Calculated properties

According to B3PW91, RbAg2TlSe2 in #164 (ordered, space group P-3m1, 62% unlike pairs) (remark: doubtful: it includes the strain energy of another functional's geometry) has a ΔE relative to the P-3m1 ordered structure (25% unlike pairs) of 14.13 meV per atom.